When B-site Be (Be_B) in takedaite (Ca₃(BO₃)₂) (at the allowed chemical potentials that minimize its formation energy) is calculated with r2SCAN with HSE06 band edges (remark: further charges may be stable), the defect formation energy of the +1 charge state for EF at the valence band edge is 1.56 eV, the defect formation energy of the 0 charge state for EF at the valence band edge is 1.43 eV and the defect formation energy of the -1 charge state for EF at the valence band edge is 3.05 eV.

We ran r2SCAN+rVV10 with HSE06 band edges on Se-site F (F_Se) in ordered CdSe₀.₂₅S₀.₇₅ (space group #31) (at the allowed chemical potentials that minimize its formation energy) and found that its defect formation energy of the +1 charge state for EF at the valence band edge is -0.45 eV and its defect formation energy of the -1 charge state for EF at the valence band edge is 3.38 eV.

We ran r2SCAN with HSE06 band edges on K-site Ba (Ba_K) in K₄Nb₈SiO₁₈(PO₄)₄ (space group #115) (Wyckoff site 1a, (x, y, z) = (0, 0, 0), atomic chemical potentials minimizing the defect formation energy) (remark: further charges may be stable; By its imaginary polar vibration the perfect crystal would distort at 0 K, and these numbers are for the undistorted form) and found that its defect formation energy of the +1 charge state for EF at the valence band edge is -2.81 eV.

When antisite Ag on the Ga sublattice (Ag_Ga) in Ag₂GaAlTe₄ (space group #82) (at the allowed chemical potentials that minimize its formation energy) is calculated with r2SCAN+rVV10 with HSE06 band edges (remark: further charges may be stable), the defect formation energy of the -1 charge state for EF at the valence band edge is 1.35 eV and the defect formation energy of the -2 charge state for EF at the valence band edge is 2.22 eV.

We ran r2SCAN with HSE06 band edges on P-site C (C_P) in IrP₂ (space group #14) (4e site at (0.17, 0.12, 0.81), most favorable growth conditions for the defect) and found that its defect formation energy of the 0 charge state for EF at the valence band edge is 3.09 eV and its defect formation energy of the -1 charge state for EF at the valence band edge is 3.10 eV.

We ran r2SCAN+rVV10 with HSE06 band edges on Ga-site Mg (Mg_Ga) in BiIn₂GaS₆ (space group #11) (at the allowed chemical potentials that minimize its formation energy) and found that its defect formation energy of the -1 charge state for EF at the valence band edge is 1.98 eV.

We ran r2SCAN with HSE06 band edges on the O vacancy (V_O) in Li₃SbO₄ (space group #13) (4g site at (0.26, 0.14, 0.02), under growth conditions most favorable to the defect) (remark: further charges may be stable) and found that its defect formation energy of the +2 charge state for EF at the valence band edge is -3.78 eV, its defect formation energy of the +1 charge state for EF at the valence band edge is -1.48 eV and its defect formation energy of the 0 charge state for EF at the valence band edge is 0.94 eV.

We ran r2SCAN+rVV10 with HSE06 band edges on Hg-site Ag (Ag_Hg) in CsLiHgTe₂ (space group #119) (at the allowed chemical potentials that minimize its formation energy) (remark: further charges may be stable) and found that its defect formation energy of the +1 charge state for EF at the valence band edge is 0.62 eV, its defect formation energy of the 0 charge state for EF at the valence band edge is 0.46 eV and its defect formation energy of the -1 charge state for EF at the valence band edge is 0.72 eV.

We ran r2SCAN+rVV10 with HSE06 band edges on Zr-site Tb (Tb_Zr) in ZrS₂ (space group #186) (at the allowed chemical potentials that minimize its formation energy) and found that its defect formation energy of the +1 charge state for EF at the valence band edge is 2.17 eV, its defect formation energy of the 0 charge state for EF at the valence band edge is 2.04 eV and its defect formation energy of the -1 charge state for EF at the valence band edge is 2.07 eV.

We ran r2SCAN+rVV10 with HSE06 band edges on neodymium on the germanium site in α-GeSe (space group Pnma) (growth conditions giving the lowest defect formation energy) (remark: further charges may be stable) and found that its defect formation energy of the +1 charge state for EF at the valence band edge is 0.35 eV and its defect formation energy of the 0 charge state for EF at the valence band edge is 1.70 eV.

We ran r2SCAN with HSE06 band edges on antisite Cd on the Na sublattice (Cd_Na) in Na₄CdU₃N₈ (space group #166) (Wyckoff 3a, (x, y, z) = (0, 0, 0), μi fixed by the compound's decomposition products) and found that its defect formation energy of the +1 charge state for EF at the valence band edge is -0.27 eV and its defect formation energy of the 0 charge state for EF at the valence band edge is 1.16 eV.

We ran r2SCAN with HSE06 band edges on Ga-site As (As_Ga) in monoclinic Ga₂O₃ (Wyckoff position 4i (0.34, 0, 0.19), at the chemical potential limit that most favours the defect) (remark: further charges may be stable) and found that its defect formation energy of the +2 charge state for EF at the valence band edge is -3.97 eV, its defect formation energy of the +1 charge state for EF at the valence band edge is -0.94 eV and its defect formation energy of the 0 charge state for EF at the valence band edge is 1.76 eV.

When Pm on Mg's site in Mg2Si2AsP3 (space group C2) (in the growth that favours it most) is calculated with r2SCAN with HSE06 band edges, the defect formation energy of the +1 charge state for EF at the valence band edge is 0.80 eV, the defect formation energy of the 0 charge state for EF at the valence band edge is 2.68 eV and the defect formation energy of the -1 charge state for EF at the valence band edge is 5.15 eV.

We ran r2SCAN+rVV10 with HSE06 band edges on Zn-site Al (Al_Zn) in CdZn₄Te₄S (space group #44) (4d site at (0, 0.41, 0.05), at the chemical potential limit giving the lowest defect formation energy) and found that its defect formation energy of the +1 charge state for EF at the valence band edge is -0.53 eV, its defect formation energy of the 0 charge state for EF at the valence band edge is 1.46 eV and its defect formation energy of the -1 charge state for EF at the valence band edge is 3.51 eV.

We ran r2SCAN with HSE06 band edges on S on F's site in Na2CaZrSi2O7F2 (space group P21/c) (site 4e at 0.37 0.13 0.99, in the growth that favours it most) (remark: further charges may be stable) and found that its defect formation energy of the +3 charge state for EF at the valence band edge is -2.82 eV, its defect formation energy of the +2 charge state for EF at the valence band edge is -1.22 eV, its defect formation energy of the 0 charge state for EF at the valence band edge is 2.47 eV and its defect formation energy of the -1 charge state for EF at the valence band edge is 5.48 eV.

We ran r2SCAN with HSE06 band edges on the B vacancy (V_B) in Ca₂B₆O₁₁ (space group #14) (4e site at (0.2, 0.24, 0.31), most favorable growth conditions for the defect) (remark: further charges may be stable) and found that its defect formation energy of the +3 charge state for EF at the valence band edge is 2.38 eV, its defect formation energy of the +2 charge state for EF at the valence band edge is 2.42 eV, its defect formation energy of the +1 charge state for EF at the valence band edge is 2.86 eV, its defect formation energy of the 0 charge state for EF at the valence band edge is 4.77 eV, its defect formation energy of the -1 charge state for EF at the valence band edge is 7.09 eV and its defect formation energy of the -2 charge state for EF at the valence band edge is 10.08 eV.